{"formula": "(111̄)-oriented monoclinic ordered In₀.₂₅Ga₀.₇₅N surface", "sg": "Cm", "case": "top layer InGaN₂, then Ga₂N₂, from the bulk band edges", "xc": "r²SCAN", "surface EA [eV]": 3.73}
{"formula": "tetragonal Au₂AlBSe₄", "sg": "I4̄", "xc": "PET-MAD-S 1.6 (machine-learned potential)", "remark": "without LO-TO splitting", "ω_max(Γ) [cm⁻¹]": 526}
{"formula": "trigonal ZnMnSe₂", "sg": "P3m1", "xc": "r²SCAN", "Weiss constant θ [K]": -498}
{"formula": "trigonal Zr₈N₉", "sg": "P3̄1m", "xc": "r²SCAN", "net spin moment [μB per atom]": 0.00}
{"formula": "MgV2S6", "sg": "C2/m", "case": "-3% biaxial strain in the (001) plane", "xc": "r²SCAN", "remark": "without LO-TO splitting", "ω_max(Γ) [cm⁻¹]": 555}
{"formula": "rutile stannic oxide", "case": "Oᵢ defect, optimal growth conditions for forming the defect", "xc": "r²SCAN with HSE06 band edges", "E_f(q = +2, E_F = E_VBM) [eV]": 2.72, "E_f(q = +1, E_F = E_VBM) [eV]": 2.95, "E_f(q = 0, E_F = E_VBM) [eV]": 3.73, "E_f(q = -1, E_F = E_VBM) [eV]": 6.97, "E_f(q = -2, E_F = E_VBM) [eV]": 10.19}
{"formula": "Eu2GaI", "sg": "P21/m", "case": "151Eu Mössbauer spectrum", "xc": "r²SCAN+rVV10", "average isomer shift relative to EuF₃ [mm/s]": -9.6}
{"formula": "ferroelectric CDP", "xc": "r²SCAN", "mean on-site force constant Φ_ii of Cs [N/m]": 31, "mean on-site force constant Φ_ii of H [N/m]": 191, "mean on-site force constant Φ_ii of P [N/m]": 1048, "mean on-site force constant Φ_ii of O [N/m]": 397}
{"formula": "KCl (100) (Fm3̄m)/Cu₂ZnSiS₄ (010) (Pmn2₁) junction", "xc": "r²SCAN+rVV10 with HSE06 band edges", "ΔE_v (film relative to the substrate) [eV]": -2.20, "ΔE_c (film relative to the substrate) [eV]": 1.69}
{"formula": "rhombohedral Cs₄PtP₂", "sg": "R3̄m", "xc": "HSE", "magnitude of the largest Pt magnetic moment within atomic spheres [Bohr magnetons]": 0.51, "magnitude of the largest P magnetic moment within atomic spheres [Bohr magnetons]": 0.22}
{"formula": "CoAuO2", "sg": "R-3m", "case": "temperature: 300", "xc": "r²SCAN+U", "κ_ph ∥ c (300 K, BTE, r2SCAN with Hubbard U) [W m⁻¹ K⁻¹]": 46.49}
{"formula": "Hf3TiC2Si2", "sg": "P3m1", "xc": "r²SCAN", "bulk resistivity at room temperature [uOhm cm]": 29.1}
{"formula": "monoclinic MoRu₆", "sg": "C2/m", "case": "biaxially strained by -0.8% in the (001) plane", "xc": "r²SCAN", "mean atomic volume [Å^3/atom]": 13.8}
{"formula": "orthorhombic BiZr₄Te₃", "sg": "Pmmn", "xc": "r²SCAN+rVV10", "volume-normalized absorption cross section of a small nanosphere in water (400–700 nm) [μm²/μm³]": 14, "volume-normalized absorption cross section of a small nanosphere in water (700–1350 nm) [μm²/μm³]": 4.8}
{"formula": "orthorhombic SrPdZn₂In", "sg": "Imm2", "xc": "MACE-MPA-0 (machine-learned potential)", "modulus of rigidity (Hill average) [GPa]": 16.75, "modulus of elasticity (Hill average) [GPa]": 44.60, "Poisson's ratio ν_H in the Hill approximation": 0.332, "speed of sound (longitudinal, polycrystalline) [km/s]": 3.199, "transverse sound velocity v_t of the polycrystalline aggregate [km/s]": 1.606, "Debye temperature from elastic wave velocities [K]": 190.0}
{"formula": "a-(TiO₂)₀.₆₇₅(Nb₂O₅)₀.₂₃₂(Ta₂O₅)₀.₀₉₃", "xc": "r²SCAN with HSE06's shift", "remark": "a learned potential made the glass", "calculated Tauc gap energy E_T [eV]": 4.175, "n(633 nm)": 2.290}
{"formula": "orthorhombic ScTi₂Ni₄Ge₄", "sg": "Immm", "xc": "r²SCAN", "ΔH_f [eV per atom]": -0.67}
{"formula": "(001)-oriented orthorhombic Gd₂US₅ surface", "sg": "Pnma", "case": "top layer S, then S and 2 S", "xc": "r²SCAN", "site-projected magnetic moment of the outermost U atoms [Bohr magnetons]": 1.80, "site-projected magnetic moment of the outermost Gd atoms [Bohr magnetons]": 6.97}
{"formula": "monoclinic ZrTiNi₂Sn₂", "sg": "Pm", "xc": "r²SCAN", "ΔH_f [eV per atom]": -0.65}
{"formula": "SrTi2O5", "sg": "Cmcm", "xc": "r²SCAN", "Pugh ratio (K/G)": 2.67, "longitudinal elastic wave velocity (v_l) [km/s]": 7.04, "transverse sound velocity [km/s]": 3.52, "average sound velocity [km/s]": 3.95, "Debye temperature [K]": 511, "minimum lattice thermal conductivity [W m⁻¹ K⁻¹]": 1.5}
{"formula": "hexagonal ScPdAs", "sg": "P6̄2m", "xc": "r²SCAN", "per-atom electron population of the occupied Sc(3d) states": 1.9, "mean energy of the filled scandium 3d states measured from the Fermi level [eV]": -2.71, "per-atom electron population of the occupied Pd(4d) states": 9.2, "mean energy of the filled palladium 4d states measured from the Fermi level [eV]": -3.60, "per-atom electron population of the occupied As(4s) states": 1.6, "mean energy of the filled arsenic 4s states measured from the Fermi level [eV]": -12.14}
{"formula": "orthorhombic ZrPdIn₂", "sg": "Cmcm", "xc": "r²SCAN", "per-atom electron population of the occupied Zr(4d) states": 3.0, "mean energy of the filled zirconium 4d states measured from the Fermi level [eV]": -2.01, "per-atom electron population of the occupied Pd(4d) states": 9.3, "mean energy of the filled palladium 4d states measured from the Fermi level [eV]": -3.81, "per-atom electron population of the occupied In(5s) states": 1.0, "mean energy of the filled indium 5s states measured from the Fermi level [eV]": -6.56}
{"formula": "monoclinic BaAu₂GeSe₂S₂", "sg": "C2", "case": "at T = 600 K", "xc": "r²SCAN+rVV10", "50% quantile of the κ_L-weighted phonon frequency distribution [cm⁻¹]": 25, "90% quantile of the κ_L-weighted phonon frequency distribution [cm⁻¹]": 63}
{"formula": "monoclinic Li₂SnPbBr₆", "sg": "Pm", "xc": "r²SCAN", "mean separation ⟨d⟩ between tin and its 6 closest neighbors [Å]": 3.009, "mean separation ⟨d⟩ between lead and its 6 closest neighbors [Å]": 3.047}